We ran PBEsol+DMFT on monoclinic CuAgAu₂O₄ in P2₁/m, no. 11 and found that its electronic heat capacity coefficient γ is 6.208 mJ/(mol K²).
When Ni2In2SnSb in P-4m2 is calculated with PBEsol+DMFT, the electronic heat capacity coefficient γ is 6.612 mJ/(mol K²).
When tetragonal Ir₃Co₄Pt in P4mm, no. 99 is calculated with PBEsol+DMFT, the electronic heat capacity coefficient γ is 112.96 mJ/(mol K²).
We ran PBEsol+DMFT on orthorhombic FeIr₅ in Cmmm, no. 65 (-1.2% uniaxial strain parallel to [100]) and found that its electronic heat capacity coefficient γ is 23.736 mJ/(mol K²).